RbAu(SeO4)2 [C2/m] / r²SCAN with spin–orbit coupling (remark: The holes are so heavy that they may hop rather than move in bands, which the calculation assumes) / undoped Seebeck coefficient with scattering by density of states (900 K) -908 μV/K
scandium sesquisulfide [Fddd], V_S (q = 0) defect, lattice site 16e, (x, y, z) = (0.37, 0.12, 0.12), at the S-rich chemical potential / DFT-r2SCAN / formation energy 3.84 eV